trigonal GeSb₄Te₇ by r2SCAN+D4 → volume of the conventional unit cell 382.7 Å³, number of formula units Z 1
Ca6HgSn2Te9 [P-31m] by r2SCAN meta-GGA → unit cell volume 581.8 Å³, number of formula units Z 1
Ta₃C (tantalum carbide) [R3̄m, rhombohedral] by DFT (PBEsol) → unit-cell volume (hexagonal axes) 177.7 Å³, number of formula units Z 3
Na2KPdCl5F [Cm] by DFT (PBEsol) → unit cell volume (20 atoms) 465.8 Å³
PdSiO₂F₂ [Cmcm, orthorhombic] by r2SCAN+rVV10 → volume of the unit cell 328.8 Å³, number of formula units Z 4
Tb₁₀Si₃Sb₃ [P6̄2m, hexagonal] by r2SCAN+rVV10 → unit cell volume (16 atoms) 416.2 Å³
GaSb(BO₃)₂ [C2, monoclinic] by HSE06 hybrid DFT → unit-cell volume 277.4 Å³, number of formula units Z 2
CeIrSi (cerium iridium silicide) [P2₁3, cubic] by r2SCAN meta-GGA → unit-cell volume (Z = 4) 255.2 Å³
AgAlO₂ (silver aluminum oxide) [I4̄2d, tetragonal] by r2SCAN meta-GGA → unit cell volume 202.5 Å³, number of formula units Z 4
Ti2Ta9S2 [I4/mmm] by r2SCAN meta-GGA → volume of the conventional unit cell (26 atoms) 459.2 Å³, volume per atom 17.66 Å³
ZnAlGaO₄ (zinc aluminum gallium oxide) [Imma, orthorhombic] by WC → unit cell volume (Z = 4) 280.7 Å³, volume per atom 10.02 Å³
BaGa2Si2O8 [C2/c] by r2SCAN+rVV10 → cell volume V (Z = 8) 1517 Å³
GeSn₃O₈ [P4̄m2, tetragonal] by rigid-ion Morse (force field) → unit cell volume 149.9 Å³, number of formula units Z 1, volume per atom 12.49 Å³
NbAsO4 [Pna21] by r2SCAN meta-GGA → cell volume 321.8 Å³, number of atoms in the cell 24
intermetallic Ti₃Pt₂In₃ [P6̄2m, hexagonal] by r2SCAN meta-GGA → unit cell volume 144.7 Å³, number of atoms in the cell 8
Sc2SbS5 [P-1] by r2SCAN+rVV10 → volume of the conventional unit cell 368.2 Å³, number of formula units Z 2, volume per atom 23.01 Å³